When Nb5 O9 Ra2 [P4/mmm, No. 123] is calculated with r²SCAN, the net moment per formula unit is 0.00 μB.
We ran HSE on F4 Mn1 Tl2 [I4/mmm, No. 139] (remark: other calculations of this phase find no net moment) and found that its net moment per formula unit is 5.00 μB.
When O6 Sc1 Y3 [Ia-3, No. 206] is calculated with HSE, the net moment per formula unit is 0.00 μB.
When LaSF [P4/nmm] is calculated with r²SCAN, the net moment per formula unit is 0.00 μB.